Calculated properties

compound & space group & case & method & remark & result \\
\hline
Ti4ZnSnC2 & P-6m2 & - & DFT (r2SCAN) & - & reflectivity at 450 nm 41 %; reflectivity at 550 nm 44 %; reflectivity at 633 nm 51 %; reflectivity at 650 nm 53 % \\
Al$_3$O$_5$Zn & R$\bar{3}$m, #166 & - & DFT (r2SCAN) & - & mean atomic volume 10.0 Å³ per atom \\
Bi$_2$O$_5$Te & Aem2, #39 & - & r²SCAN+rVV10 & - & number of 5p electrons per tellurium atom in filled states 2.0; mean energy of the filled tellurium 5p states measured from the valence band edge -4.38 eV; number of 2p electrons per oxygen atom in filled states 5.0; mean energy of the filled oxygen 2p states measured from the valence band edge -2.63 eV \\
BaO$_8$SiV$_2$ & C2/m, #12 & - & r²SCAN + SOC & - & spin-splitting energy ΔE (VB) 0.00 meV; spin-splitting coefficient α$_{VB}$ 0.00 eV Å; conduction-band spin splitting Δ$_c$ 0.00 meV; conduction-band spin-splitting coefficient α 0.00 eV Å \\
Bi$_2$F$_{10}$Hg$_3$O & P1, #1 & - & DFT (r2SCAN) & - & high-frequency dielectric constant ε$_∞$ (r2SCAN) 3.63 \\
Ba$_5$O$_6$Y & C2/m, #12 & - & phonons alone in r²SCAN, at 300 K & - & r2SCAN electron mean free path at room temperature, including any spin-orbit correction 7.5 nm; electron-phonon resistivity ρ$_e$-ph at room temperature 57.92 μΩ-cm \\
NiRu$_2$ & I4/mmm, #139 & - & DFT (PBEsol) & without LO-TO splitting & maximum zone-center phonon frequency (no LO-TO splitting) 256 cm^-1 \\
GaPSc$_2$ & Cmcm, #63 & - & mBEEF & - & D(E) averaged from about 0.2 eV below to about 0.2 eV above E$_F$ 0.518 states/eV per atom \\
Na3Y2NpS6 & C2/m & - & r²SCAN shifted to the HSE06 gap & - & calculated E$_{onset}$ − E$_g$ 0.09 eV; direct absorption edge (α = 10 μm⁻¹) 2.68 eV; α at 589 nm (direct transitions only) 0.00 per μm; ideal solar cell efficiency η (thickness L = 0.5 μm, direct absorption) 17.2 % \\
CsP$_2$S$_8$Ti & Cc, #9 & - & r²SCAN + SOC & - & SOC-corrected r2SCAN band gap 1.64 eV \\
InNa$_2$S$_4$Sc & P$\bar{3}$m1, #164 & - & DFT (PBEsol) & - & bulk modulus K 53 GPa \\
CoCr & Cm, #8 & - & DFT (r2SCAN) & - & plasma energy 3.22 eV; root mean square (RMS) electron velocity on the Fermi surface 2.03 ×10⁵ m/s; electrical resistivity times electron MFP 10.5 ×10⁻¹⁶ Ω m²; minimum plasma energy ħω_p 2.71 eV; maximum plasma frequency 3.56 eV; figure of merit ρλ along the optimal transport axis 8.36 ×10⁻¹⁶ Ω m² \\
Mg$_6$YZr & P4/mmm, #123 & - & DFT (r2SCAN) & - & d ln μ/d ln V of the magnetic moment μ 0.33; bulk modulus B 48.0 GPa \\
LiMo$_3$O$_{12}$Sr$_4$ & Im$\bar{3}$m, #229 & - & r²SCAN+U & - & conduction-band effective mass 0.91 m₀ \\
Zr$_x$Ge$_{1-x}$O$_2$ (x = 0.975) & P2$_1$/c, #14 & disordered solid solution & DFT (r2SCAN) & - & formation energy per atom -3.68 eV atom⁻¹ \\
Nb3S5 & P1 & - & HSE06 + SOC & - & σ/τ (undoped, best-conducting axis, 300 K) 7.1 ×10¹⁸ per Ω m s; σ/τ (undoped, best-conducting axis, 600 K) 11 ×10¹⁸ per Ω m s; σ/τ (undoped, best-conducting axis, 900 K) 14 ×10¹⁸ per Ω m s; undoped electrical conductivity over relaxation time along the second principal axis at room temperature 5.5 ×10¹⁸ per Ω m s; undoped electrical conductivity over relaxation time along the second principal axis at 600 K 8.9 ×10¹⁸ per Ω m s; undoped electrical conductivity over relaxation time along the second principal axis at 900 K 13 ×10¹⁸ per Ω m s \\
pyrochlore Dy$_2$O$_7$Ru$_2$ & - & - & hybrid DFT (HSE06) & 4f levels left out & calculated smallest direct gap 1.78 eV \\
CeCrF5 & C2/c & - & r²SCAN+U & - & calculated energy band gap 1.83 eV \\
CrGaRhTi & F$\bar{4}$3m, #216 & - & DFT (r2SCAN) & - & real dielectric function ε$_1$(633 nm) 15; ε″(633 nm) 27 \\
La$_2$NiSi$_2$ & C2/m, #12 & - & DFT (r2SCAN) & - & mean atomic volume 22.4 Å³ per atom \\
Mn3Ni2 & P4/mmm & at 600 K & DFT (r2SCAN) & - & median MFP of heat-carrying phonons 7.0 nm; median v$_g$ (heat carriers) 2.6 km s⁻¹; median lifetime of the phonons responsible for heat conduction 2.9 ps \\
tetragonal RbCeCu$_2$F$_8$ (rubidium cerium copper fluoride) & I422 & - & r²SCAN+U & - & Ce local moment -0.80 μ_B; Cu local moment 0.71 μ_B; F local moment 0.05 μ_B \\
AuCeFrS$_3$ & Cmcm, #63 & - & r²SCAN+rVV10 & - & formation energy relative to the convex hull 0.0 meV per atom; density ρ 6.51 g/cm^3; ΔH$_f$ (incl. SOC) -1.480 eV atom⁻¹ \\
BaPt4Cd & F-43m & on the lattice of BaPt4In & DFT (r2SCAN) & - & wavenumber of the lowest-lying optical phonon at the Brillouin zone centre (negative if imaginary) 57.66 cm^-1 \\